DFT results

trigonal Pt2LaSrAs2(11-20) surface (No. 164), 6.4 Å thick by DFT-r2SCAN => specific surface energy 1.15 J m⁻²
monoclinic zirconia, La at the Zr position paired with La at the Zr position (La_Zr–La_Zr) by DFT-HSE06 (remark: the host may rearrange around La_Zr–La_Zr(+2); shallow levels aren't counted) => most positive stable charge state 2 e
monoclinic In15BiPb8O40(021) surface (No. 8) by DFT-r2SCAN => specific surface energy 0.71 J m⁻²
monoclinic NpSrRb2Te4 (No. 10) by DFT-HSE06 => theoretical minimum vertical gap between the valence and conduction bands 1.39 eV
trigonal CdMg5Se6 (No. 157) by PET-OMAD-S (machine-learned potential) => heat of formation -1.11 eV/atom
IrMoO6 (P21/c) by DFT-r2SCAN => principal EFG component Vzz at the Mo site -0.65 ×10²¹ V/m², Mo quadrupolar asymmetry parameter ηQ 0.49, absolute value of eQV_zz/h at the molybdenum nucleus 0.347 MHz, highest NQR transition frequency for Mo 0.100 MHz
monoclinic CuTiP2O8(10-1) surface (No. 11), terminated by 2 O, with O beneath, from the bulk band edges by DFT-r2SCAN => surface electron affinity χ 6.05 eV
monoclinic Au7Sb3 (No. 12), Bi at the Sb position (Bi_Sb) (10-fold site), with 16.7% bismuth by DFT-HSE06 => density of states within about 0.4 eV of the Fermi energy 0.302 states/eV per atom